compound & symmetry & method & remark & result \\
\hline
Zn16MoSi15N32 & P1 & r2SCANh & the magnetic order is undecided & magnetic moment 2.00 μB/formula unit \\
In$_{19}$AlSb$_{4}$As$_{16}$ & P1 & hybrid DFT (HSE06) & - & magnetic moment 0.00 μB/formula unit \\
Mn$_{3}$Pd$_{20}$P$_{6}$ & Fm$\bar{3}$m & DFT (r2SCAN) & the magnetic order is undecided & magnetic moment 4.70 μB per formula unit \\
Gd$_{6}$WO$_{12}$ & R$\bar{3}$ & DFT (r2SCAN) & - & magnetic moment 0.00 μB per formula unit \\
Ti$_{6}$Fe$_{5}$In$_{2}$ & Cmmm & DFT (r2SCAN) & the magnetic order is undecided & magnetic moment per formula unit 1.78 μB \\
Ce$_{2}$Np$_{2}$S$_{7}$ & Imm2 & DFT (r2SCAN) & - & magnetic moment 8.00 μB/formula unit \\
SrAs2S4 & P1 & DFT (r2SCAN) & - & total spin moment 0.00 μB/formula unit \\
TlFeF$_{6}$ & R$\bar{3}$ & PBEsol+SOC & other calculations of this phase find no net moment & net moment per formula unit 5.00 μB \\
Hf4Ir3Cu & Pm & DFT (r2SCAN) & - & magnetic moment per formula unit 0.00 μB \\
TiAg$_{2}$Au & P2/m & DFT (r2SCAN) & - & magnetic moment 0.00 μB/formula unit \\
LaMnSi2 & Cmcm & revTPSS & the magnetic order is undecided & total magnetic moment 1.94 μB/formula unit \\
SnTa$_{2}$O$_{6}$ & P4 & DFT (r2SCAN) & - & net magnetic moment 0.00 μB per formula unit \\